Simulation summary

rhombohedral PtAu3 (space group R-3m, No. 166) by PET-OMAD-S (machine-learned potential) -> unit-cell volume (hexagonal axes, 12 atoms) 196.7 Å³, volume per atom 16.39 Å³